First-principles data

We ran HSE06 hybrid DFT on Rb4NaMn3Br12 [Im-3m] and found that its theoretical E$_g$ (one spin channel) is 4.59 eV.

When Li$_2$BaIn$_2$Sn$_2$ [R$\bar{3}$m] is calculated with r2SCAN meta-GGA, the average imaginary part of the interband relative permittivity (800–2500 nm) is 17.

We ran r2SCAN+rVV10 on Ag$_4$Al$_5$PS$_8$ [I$\bar{4}$m2] (spin polarization neglected) and found that its E$_{form}$ is -0.86 eV atom⁻¹.

We ran r2SCAN with HSE06 band edges on a $\mathrm{O_{i}}$ center in Sm$_2$O$_2$(CN$_2$) [P$\bar{3}$m1] (remark: 4f levels left out) and found that its transition level ε(0/-2) measured from the VBM is 1.96 eV and its transition level ε(0/-2) measured down from the CBM is 3.09 eV.

We ran r2SCAN meta-GGA on KFe$_2$Se$_3$ [Cmcm] and found that its mean on-site interatomic force constant (IFC) for K is 11 N/m, its mean on-site interatomic force constant (IFC) for Fe is 163 N/m and its mean on-site interatomic force constant (IFC) for Se is 114 N/m.

We ran r2SCAN+rVV10 on Mg$_2$Ga$_2$Te$_5$ [P$\bar{3}$m1] and found that its electron effective mass in the ab plane is 0.11 m_e and its electron mass parallel to the c-axis is 0.19 m_e.

When amorphous 30.7In$_2$O$_3$·40.5SnO$_2$·28.8SiO$_2$ is calculated with r2SCAN+rVV10 (remark: a learned potential made the glass), the Cahill-Pohl minimum thermal conductivity at 300 K is 0.91 W/mK, the high-T Cahill-Watson-Pohl minimum thermal conductivity is 1.0 W/mK, the compressional wave velocity is 4.97 km s⁻¹ and the transverse speed of sound is 2.52 km s⁻¹.

We ran r2SCAN meta-GGA on Ca3Y3Pt4 [Amm2] and found that its ħω_p (intraband, unscreened) is 2.78 eV, its lowest principal unscreened plasma frequency is 2.50 eV, its lowest bulk plasmon energy is 9.31 eV, its −Re(ε)/Im(ε) at a wavelength of 633 nm is 0.38, its solar absorptance of an opaque sample is 43 % and its visible light transmittance of a 10 nm film is 37 %.

When Mn$_2$Si [P6$_3$/mmc] is calculated with r2SCAN meta-GGA, the Mn 3d orbital occupancy per atom is 5.9, the normalized first moment of the occupied Mn 3d projected density of states about E$_F$ is -2.52 eV, the Si 3p orbital occupancy per atom is 3.2 and the normalized first moment of the occupied Si 3p projected density of states about E$_F$ is -4.32 eV.

We ran r2SCAN+U on MnPtTeO$_6$ [P$\bar{3}$1c] (at 600 kelvin) and found that its median group velocity of heat-carrying phonons along the direction of highest thermal conductivity is 2.4 km s⁻¹ and its median lifetime of heat-carrying phonons along the direction of highest thermal conductivity is 7.2 ps.

We ran r2SCAN meta-GGA on CoAlSi [P2$_1$/m] and found that its closest Co–Si contact distance is 2.25 Å and its closest Co–Al contact distance is 2.41 Å.

When Ca2AsP [P-6m2] is calculated with r2SCAN+rVV10, the bulk elastic modulus is 52 GPa.